Simulation summary

DFT-PBE predicts that Cs2CdI4 (cesium tetraiodocadmate) (P2_1/m) has a unit-cell volume of 759.5 Å³ and a number of atoms in the cell of 14.
r2SCAN+U gives MgScMoO4 (Imma) a unit cell volume of 335.2 Å³, a number of atoms in the cell of 28 and a volume per atom of 11.97 Å³.
r2SCAN+D4 gives H3PO4 (P21/c) a unit-cell volume (32 atoms) of 307.5 Å³ and a volume per atom of 9.610 Å³.
DFT (r2SCAN) gives Zr2NbIr9 (P4/mmm) a unit cell volume (Z = 1) of 183.0 Å³.
MEAM (force field) gives hcp magnesium a unit cell volume of 46.35 Å³ and a number of atoms in the cell of 2.
r2SCAN+SOC predicts that AgCu5 (P-62m) has a unit cell volume of 74.86 Å³ and a number of formula units Z of 1.
r2SCAN+rVV10 predicts that CsGaPo2 (C2/c) has a cell volume V (64 atoms) of 2681 Å³.
r2SCAN+rVV10 gives Mn2NI (Pna2_1) a unit cell volume of 323.0 Å³, a number of formula units Z of 4 and a volume per atom of 20.19 Å³.
DFT (r2SCAN) gives BaNiO2 (Cmcm) a volume of the unit cell of 250.9 Å³ and a number of formula units Z of 4.
PBEsol+U gives MgZnSe2 (P3m1) a cell volume V of 97.23 Å³ and a number of atoms in the cell of 4.
vdW-DF-cx gives Sb4(PO4)3(SO4) (Cm) a cell volume V of 689.3 Å³ and a number of atoms in the cell of 48.
PBE+D3(BJ) predicts that Li4PH (I41/a) has a unit cell volume of 319.7 Å³ and a number of atoms in the cell of 24.
DFT (r2SCAN) gives AgAl3As2Se2 (P-4m2) a unit cell volume of 190.4 Å³, a number of atoms in the cell of 8 and a volume per atom of 23.80 Å³.
HSE12s gives TaPd2Au (Fmmm) a cell volume V of 250.7 Å³, a number of atoms in the cell of 16 and a volume per atom of 15.67 Å³.
r2SCAN+rVV10 predicts that Bi2Sb2S3 (R-3m) has a unit cell volume (hexagonal axes) of 582.3 Å³ and a number of atoms in the cell of 21.
DFT (r2SCAN) predicts that ZrZn3Al4 (P4/mmm) has a unit cell volume of 128.2 Å³ and a number of atoms in the cell of 8.
DFT-PBEsol gives Au2CuIn (Pmmm) a unit cell volume of 66.06 Å³ and a number of formula units Z of 1.
DFT (r2SCAN) gives MoZn5 (Cmmm) a volume of the unit cell of 168.5 Å³, a number of atoms in the cell of 12 and a volume per atom of 14.04 Å³.
DFT-PBE gives ordered Ga0.8Al0.2N (R3m) a volume of the unit cell (hexagonal axes, 30 atoms) of 346.2 Å³.
revTPSS predicts that ScTaO4 (Cmmm) has a unit cell volume of 144.9 Å³, a number of atoms in the cell of 12 and a volume per atom of 12.08 Å³.
DFT-PBEsol gives Mg2CdZnO4 (P-4m2) a unit-cell volume (8 atoms) of 102.8 Å³.
DFT (r2SCAN) predicts that TiVW14 (Cmmm) has a volume of the unit cell of 502.4 Å³ and a number of atoms in the cell of 32.
DFT (r2SCAN) predicts that cubic perovskite RbPaO3 has a conventional cell volume of 84.15 Å³ and a number of formula units Z of 1.
SevenNet-l3i5 (machine-learned potential) predicts that Eu4Cl5F3 (P-43m) has a unit cell volume of 289.8 Å³ and a number of atoms in the cell of 12.